Simulation summary

## Ag3SiF8 (No. 21)
DFT-r2SCAN results
field gradient Vzz (Si): 2.02 ×10²¹ V/m²
field gradient's asymmetry (Si): 0.08

## K2UO2S2 (C2/m)
DFT-r2SCAN results
field gradient Vzz (O): 0.98 ×10²¹ V/m²
field gradient's asymmetry (O): 0.68
quadrupole coupling size (O): 0.607 MHz
highest NQR line (O): 0.169 MHz
field gradient Vzz (S): -5.04 ×10²¹ V/m²
field gradient's asymmetry (S): 0.07

## Tl3MnAl2Te6 (No. 12)
r2SCAN+rVV10 results
field gradient Vzz (Mn): 0.11 ×10²¹ V/m²
field gradient's asymmetry (Mn): 0.01
quadrupole coupling size (Mn): 0.864 MHz
highest NQR line (Mn): 0.259 MHz
field gradient Vzz (Al): 0.23 ×10²¹ V/m²
field gradient's asymmetry (Al): 0.34

## Yb3Co (No. 62)
DFT-r2SCAN results
field gradient Vzz (Co): 1.20 ×10²¹ V/m²
field gradient's asymmetry (Co): 0.65
quadrupole coupling size (Co): 12.1 MHz
highest NQR line (Co): 2.49 MHz